Q: What does HSE06 give for Ga at the Si position next to Ge at the Si position in 4H-SiC (#186)?
A: The binding energy (positive if they attract) (Ga_Si(0) + Ge_Si(0) → Ga_Si–Ge_Si(0)) is -0.04 eV and the binding energy (positive if they attract) (Ga_Si(-1) + Ge_Si(0) → Ga_Si–Ge_Si(-1)) is -0.05 eV.

Q: What does r²SCAN give for W on In's site next to interstitial F in InGaZnO4 (P2/m) (an ordered alloy) (remark: W_In(+3) may not be converged; F_i can rearrange into a lower defect)?
A: The binding energy (positive if they attract) (W_In(+3) + F_i(-1) → W_In–F_i(+2)) is 1.44 eV.

Task: estimate the HSE06 result for Y on La's site next to a vacancy of La in hexagonal La2O3 (P-3m1) (remark: a level of Y_La(-1) may be missing).
Answer: binding energy (positive if they attract) (Fermi level at the conduction band's bottom) -0.15 eV

Q: What does r²SCAN give for F at the O position next to the O vacancy in ZrSiO4 (#141)?
A: The binding energy (positive if they attract) (F_O(+1) + v_O(+2) → F_O–v_O(+3)) is 0.30 eV and the binding energy (positive if they attract) (F_O(+1) + v_O(0) → F_O–v_O(+1)) is 0.42 eV.

Task: estimate the PBE0 result for Hf at the Ga position next to N at the O position in beta-Ga2O3.
Answer: binding energy (positive if they attract) (Hf_Ga(+1) + N_O(+2) → Hf_Ga–N_O(+3)) -0.93 eV, binding energy (positive if they attract) (Hf_Ga(+1) + N_O(+1) → Hf_Ga–N_O(+2)) -0.63 eV, binding energy (positive if they attract) (Hf_Ga(+1) + N_O(0) → Hf_Ga–N_O(+1)) -0.37 eV and binding energy (positive if they attract) (Hf_Ga(+1) + N_O(-1) → Hf_Ga–N_O(0)) 0.42 eV

Task: estimate the HSE06 result for a Ga-on-As antisite next to O at the As position in cubic GaAs.
Answer: binding energy (positive if they attract) (Fermi level at the valence band's top) 0.28 eV, binding energy (positive if they attract) (Fermi level at mid-gap) 0.81 eV and binding energy (positive if they attract) (between neutral defects) 1.23 eV

Task: estimate the HSE06 result for Si at the Ga position next to the Ga vacancy in zinc-blende GaP (remark: Si_Ga–v_Ga can rearrange into a lower defect; v_Ga can rearrange into a lower defect).
Answer: binding energy (positive if they attract) (Si_Ga(+1) + v_Ga(0) → Si_Ga–v_Ga(+1)) 0.14 eV, binding energy (positive if they attract) (Si_Ga(+1) + v_Ga(-1) → Si_Ga–v_Ga(0)) 0.63 eV, binding energy (positive if they attract) (Si_Ga(+1) + v_Ga(-2) → Si_Ga–v_Ga(-1)) 0.84 eV and binding energy (positive if they attract) (Si_Ga(+1) + v_Ga(-3) → Si_Ga–v_Ga(-2)) 1.09 eV

Task: estimate the HSE06 result for a vacancy of O next to a vacancy of O in monoclinic ZrO2 (P21/c).
Answer: binding energy (positive if they attract) (v_O(-1) + v_O(-1) → v_O–v_O(-2)) 0.22 eV